First-principles data

According to r2SCAN+D3, RbPSe6 [#29] has a unit cell volume (32 atoms) of 925.8 Å³.

According to PBEsol, SnTiH6 [#225] has a unit cell volume of 418.0 Å³ and a number of atoms in the cell of 32.

According to r2SCAN, U2GaAl3 [#166] has a unit-cell volume (hexagonal axes) of 345.2 Å³ and a number of formula units Z of 3.

According to HSEsol, La3Ni [#62] has a unit cell volume of 472.5 Å³, a number of atoms in the cell of 16 and a volume per atom of 29.53 Å³.

At the PET-OMat-S (machine-learned potential) level, WMn2Sn [Fm-3m] shows a unit cell volume of 226.6 Å³ and a number of atoms in the cell of 16.

At the SCAN level, olivine Mg2SiO4 shows a conventional cell volume (Z = 4) of 285.6 Å³.

At the B3PW91 level, AlO [#139] shows a unit cell volume (8 atoms) of 102.1 Å³ and a volume per atom of 12.77 Å³.

At the optB86b-vdW level, matlockite-type BaIF shows a cell volume of 170.6 Å³ and a number of formula units Z of 2.

According to PBE, rosiaite-type PbSb2O6 has a cell volume V (Z = 1) of 138.0 Å³.

At the r2SCAN+U level, NaBa4Pu3O12 [C2/m] shows a volume of the conventional unit cell of 659.2 Å³, a number of atoms in the cell of 40 and a volume per atom of 16.48 Å³.

According to r2SCAN, La6FeSn2 [#225] has a cell volume V (36 atoms) of 1111 Å³.

At the r2SCAN level, TaNiGe [Pnma] shows a volume of the conventional unit cell of 167.9 Å³ and a number of atoms in the cell of 12.

According to r2SCAN+D4, CuHf4Ge4Se12 [R3m] has a cell volume V (hexagonal axes) of 1531 Å³ and a number of formula units Z of 3.

At the HSE06 level, Bi2P4O13 [#15] shows a conventional cell volume (76 atoms) of 1077 Å³.

At the PBE level, MnFeCoNi [#216] shows a cell volume V of 190.2 Å³ and a number of atoms in the cell of 16.

At the r2SCAN+SOC level, HfZr3Pt2 [P4mm] shows a unit cell volume of 118.4 Å³ and a number of formula units Z of 1.

According to WC, CsAuCdSe2 [#67] has a cell volume of 597.8 Å³, a number of atoms in the cell of 20 and a volume per atom of 29.89 Å³.

At the r2SCAN level, Zr2SnSb3 [#11] shows a unit-cell volume (Z = 2) of 289.4 Å³ and a volume per atom of 24.12 Å³.

At the r2SCAN+rVV10 level, HgCd5Cl12 [#12] shows a cell volume (Z = 2) of 891.7 Å³.

According to r2SCAN, Ba2ZrTiO6 [#25] has a unit cell volume of 139.9 Å³ and a number of atoms in the cell of 10.

According to PBEsol, Ti3NbN4 [#221] has a cell volume V of 77.09 Å³ and a number of formula units Z of 1.

According to SG4, Hg4ZnSe2Te3 [#160] has a volume of the unit cell (hexagonal axes) of 928.0 Å³ and a number of formula units Z of 3.

At the r2SCAN level, CoTi2WN5 [#36] shows a cell volume (36 atoms) of 388.1 Å³ and a volume per atom of 10.78 Å³.

At the r2SCAN level, D022 VNi3 shows a conventional cell volume (8 atoms) of 86.80 Å³.

According to HSE06, Zn4O3Se [#121] has a conventional cell volume of 227.4 Å³ and a number of atoms in the cell of 16.

According to PET-MAD-S 1.6 (machine-learned potential), GaAlN2 [#129] has a conventional cell volume of 70.51 Å³, a number of formula units Z of 2 and a volume per atom of 8.814 Å³.

According to PET-OMAD-S (machine-learned potential), Hf2InAl [P4/mmm] has a unit cell volume (4 atoms) of 78.61 Å³.

According to r2SCAN, Na2LaSbS4 [#10] has a unit-cell volume (Z = 1) of 193.7 Å³ and a volume per atom of 24.21 Å³.

At the OFR2 level, AuBiOSe [#67] shows a cell volume of 307.2 Å³ and a number of atoms in the cell of 16.

At the r2SCAN level, Li2SnSb2 [#122] shows a cell volume (20 atoms) of 579.4 Å³.

According to PBE, Zr6Fe7In16 [#139] has a unit-cell volume (58 atoms) of 1154 Å³.

According to r2SCAN, Al6SO2Se6 [Imm2] has a unit-cell volume of 705.7 Å³ and a number of atoms in the cell of 30.